Simulation summary

compound & space group & functional & result \\
\hline
Sr5Ca6 & Immm & r²SCAN & magnetisation 0.003 T; spin polarisation at Fermi level -11 % \\
V2Mn3Si & Cmmm & r²SCAN & magnetisation 0.71 T; spin polarisation at Fermi level 48 % \\
Li3MnBr6 & P21/c, no. 14 & r2SCAN+U+rVV10 & magnetisation 0.19 T \\
CsCl-type TiCo & - & r²SCAN & magnetisation 0.39 T; spin polarisation at Fermi level 66 % \\